## La2MgNi4Sn3 (P-4m2)
r²SCAN results
unscreened free-electron (Drude) plasma energy: 3.56 eV
lowest bare plasma energy over all polarisations: 2.76 eV
lowest plasmon frequency: 13.17 eV
localised surface plasmon Q factor (−ε1/ε2) for 633 nm light: 0.18
total solar absorptance of an opaque surface: 44 %
visible light transmittance of a 10 nm film: 36 %

## Mg2RhZn (Cmcm)
r²SCAN results
Rh 4d electron count per atom (filled states): 9.0
barycentre of the filled part of the Rh 4d band referenced to the Fermi energy: -2.27 eV
Zn 3d electron count per atom (filled states): 10
barycentre of the filled part of the Zn 3d band referenced to the Fermi energy: -7.60 eV

## Ba3SrNi (Pm-3m)
r²SCAN results
DOS at the Fermi level: 0.78 per eV per atom

## TlInAt2 (R-3m)
r2SCAN+rVV10 results
hole effective mass in the ab plane: 0.29 m₀
c-axis hole effective mass: 0.26 m₀

## Cs3NbSe4 (Pnma)
r2SCAN+rVV10 results
avg. Bader vol. (Cs): 39.5 Å³
avg. Bader vol. (Nb): 15.8 Å³
avg. Bader vol. (Se): 43.6 Å³

## ScMnRh2 (Fm-3m)
r²SCAN results
real part of the dielectric constant at a wavelength of 633 nm: -4.8
dielectric loss factor ε″ at 633 nm wavelength: 23

## HgFe(SCN)4 (I-4)
r²SCAN results
DOS effective mass md* of the conduction band: 1.4 m₀
effective DOS Nc (T = 300 K): 4.2e+19 cm⁻³
ΔE to next CB (same spin): 0.57 eV
energy offset to the CBM of the other spin channel: 0.67 eV
hole effective mass mh*: 5.6 m₀
mdh*: 9.2 m₀

## Ba9Nb10O30 (P-1)
r²SCAN results
elastic stiffness C24: -0.1 GPa
elastic stiffness C25: -0.1 GPa
elastic stiffness C26: -16.5 GPa
elastic stiffness C34: -0.2 GPa
elastic stiffness C35: -0.2 GPa
elastic stiffness C36: -0.1 GPa